First-principles data

According to r²SCAN, a neutral vacancy on the tantalum sublattice (V_Ta) in TaBa2N3 (C2/c, No. 15) (Ta-rich chemical potentials) has an unrelaxed formation energy E_f of 13.65 eV and a change in total magnetization of 1 μB.
At the r²SCAN level, a neutral vacancy on the sulfur sublattice (V_S) in Al4GeS4 (Pa-3, No. 205) (Wyckoff 24d, x = 0.09, y = 0.75, z = 0.16, sulfur-rich growth) shows an unrelaxed formation energy E_f of 4.31 eV and a change in total magnetization of 0.0 μB.
According to r²SCAN, a neutral vacancy on the vanadium sublattice (v_V) in V2B3 (Cmcm, No. 63) (4c position, (x, y, z) = (0, 0.07, 0.25), vanadium-rich environment) has an unrelaxed formation energy E_f of 3.07 eV and a change in total magnetization of 0.0 μB.
At the r²SCAN level, a neutral Mg vacancy in La6Mg23Sb (Fm-3m) (site 32f at 0.12 0.12 0.12, Mg-rich) shows an unrelaxed formation energy E_f of 1.29 eV.
According to r²SCAN, a neutral vacancy on the niobium sublattice (V_Nb) in Nb2SrO4 (Pbcm, No. 57) (4d position, fractional coordinates 0.16, 0.75, 0.25, Nb-rich chemical potential) has an unrelaxed formation energy E_f of 5.77 eV and a change in total magnetization of 1 μB.
According to r²SCAN, a neutral P vacancy in Fe5B2P (I4/mcm) (P-rich) has an unrelaxed formation energy E_f of 2.37 eV and a change in total magnetization of 2.6 μB.
At the r²SCAN level, a neutral vacancy on the strontium sublattice (V_Sr) in Sc2SrS4 (Pnma, No. 62) (Sr-rich chemical potentials) shows an unrelaxed formation energy E_f of 7.44 eV and a change in total magnetization of 0.0 μB.
According to r²SCAN, a neutral vacancy on the barium sublattice (V_Ba) in AuBa (Pnma, No. 62) (Ba-rich chemical potentials) has an unrelaxed formation energy E_f of 2.23 eV.
According to r2SCAN+rVV10, a neutral vacancy on the aluminum sublattice (V_Al) in ordered Ga0.5Al0.5Sb (P-4m2, No. 115) (Al-rich chemical potentials) has an unrelaxed formation energy E_f of 3.28 eV.
At the r²SCAN level, a neutral V vacancy in Ti5VC6 (C2/m) (V-rich) shows an unrelaxed formation energy E_f of 8.62 eV and a change in total magnetization of 0.0 μB.
At the r²SCAN level, a neutral P vacancy in Hf2O(PO4)2 (Cmce) (P-rich) shows an unrelaxed formation energy E_f of 17.36 eV and a change in total magnetization of 1 μB.
According to r2SCAN+rVV10, the neutral vacancy (V_Te) in tellurium-I (Te-rich chemical potentials) has an unrelaxed formation energy E_f of 1.38 eV and a change in total magnetization of 0.0 μB.
At the r2SCAN+rVV10 level, a neutral vacancy on the phosphorus sublattice (V_P) in In2Sr3P4 (Pnnm, No. 58) (4g (0.24, 0.57, 0), phosphorus-rich growth) shows an unrelaxed formation energy E_f of 2.60 eV and a change in total magnetization of 1 μB.
According to r²SCAN, a neutral vacancy on the dysprosium sublattice (V_Dy) in cubic dysprosia (Wyckoff 24d, x = 0.28, y = 0, z = 0.25, dysprosium-rich growth) has an unrelaxed formation energy E_f of 15.81 eV and a net magnetic moment change without the 4f contribution of 1 μB.
At the r²SCAN level, a neutral vacancy on the terbium sublattice (V_Tb) in alpha-terbium(III) sulfide (4c position, (x, y, z) = (0.01, 0.25, 0.19), terbium-rich environment) shows an unrelaxed formation energy E_f of 9.35 eV.
According to r²SCAN, a neutral vacancy on the zinc sublattice (V_Zn) in LiNbO3-type zinc metagermanate (R3c, No. 161) (Zn-rich chemical potentials) has an unrelaxed formation energy E_f of 7.07 eV.
According to r²SCAN, a neutral vacancy on the cobalt sublattice (V_Co) in B20 cobalt monosilicide (Co-rich chemical potentials) has an unrelaxed formation energy E_f of 1.44 eV and a change in total magnetization of 0.0 μB.
At the r²SCAN level, a neutral vacancy on the copper sublattice (V_Cu) in Y2CuS2O14Te2 (P-1, No. 2) (Cu-rich chemical potentials) shows an unrelaxed formation energy E_f of 4.62 eV.
At the r²SCAN level, a neutral vacancy on the titanium sublattice (V_Ti) in Ti5Si4 (P41212, No. 92) (Wyckoff position 8b (0.0, 0.85, 0.12), in the Ti-rich limit) shows an unrelaxed formation energy E_f of 3.40 eV and a change in total magnetization of 0.0 μB.
At the r2SCAN+rVV10 level, a neutral vacancy on the vanadium sublattice (v_V) in 1T-vanadium diselenide (V-rich chemical potentials) shows an unrelaxed formation energy E_f of 4.44 eV and a change in total magnetization of -3.4 μB.
At the r²SCAN level, a neutral Ca vacancy in Ca2GeO4 (Pnma) (site 4a at 0 0 0, Ca-rich) shows an unrelaxed formation energy E_f of 10.96 eV and a change in total magnetization of 2 μB.
At the r2SCAN+rVV10 level, a neutral vacancy on the hydrogen sublattice (V_H) in C6H8CoO4 (C2/c, No. 15) (Wyckoff position 8f (0.23, 0.2, 0.28), in the H-rich limit) shows an unrelaxed formation energy E_f of 2.34 eV and a change in total magnetization of -1 μB.
At the r²SCAN level, a neutral B vacancy in LaCo4B (P6/mmm) (B-rich) shows an unrelaxed formation energy E_f of 2.08 eV.
At the r²SCAN level, a neutral Cu vacancy in CuP4O11 (P-1) (site 2i at 0.26 0.77 0.98, Cu-rich) shows an unrelaxed formation energy E_f of 5.88 eV and a change in total magnetization of 1 μB.
At the r²SCAN level, a neutral O vacancy in AsPO5 (P212121) (site 4a at 0.09 0.82 0.04, O-rich) shows an unrelaxed formation energy E_f of 3.37 eV and a change in total magnetization of 0.0 μB.
According to r²SCAN, a neutral vacancy on the gallium sublattice (V_Ga) in GaPt5Mg2 (Pbam, No. 55) (Ga-rich chemical potentials) has an unrelaxed formation energy E_f of 3.55 eV and a change in total magnetization of 0.0 μB.
According to r²SCAN, a neutral vacancy on the yttrium sublattice (V_Y) in AlRhY4 (F-43m, No. 216) (Wyckoff position 24f (0.31, 0, 0), in the Y-rich limit) has an unrelaxed formation energy E_f of 2.09 eV.
According to r²SCAN, a neutral vacancy on the titanium sublattice (V_Ti) in Ti2ScN2 (Immm, No. 71) (Ti-rich chemical potentials) has an unrelaxed formation energy E_f of 4.07 eV and a change in total magnetization of 0.0 μB.
According to r²SCAN, a neutral vacancy on the zinc sublattice (V_Zn) in ZnCu2Ni (P4/mmm, No. 123) (Zn-rich chemical potentials) has an unrelaxed formation energy E_f of 2.00 eV and a change in total magnetization of 0.0 μB.
According to r²SCAN, a neutral Ru vacancy in HfRuRhSn (F-43m) (Ru-rich) has an unrelaxed formation energy E_f of 0.33 eV.
At the r²SCAN level, a neutral Te vacancy in Zr5Te4 (I4/m) (Te-rich) shows an unrelaxed formation energy E_f of 4.21 eV and a change in total magnetization of 0.0 μB.
At the r²SCAN level, a neutral vacancy on the manganese sublattice (V_Mn) in Cu3Au-type Mn3Ge (Mn-rich chemical potentials) shows an unrelaxed formation energy E_f of 1.16 eV and a change in total magnetization of 2.4 μB.